DFT results

La$_{3}$Pt$_{3}$InGaSn (space group Pm, No. 6) ((100) biaxial strain, ε = -4.5%) was studied in r²SCAN, where its maximum distance from In to its first-shell neighbors equals 3.406 angstrom and its (100) out-of-plane strain equals 5.448 %.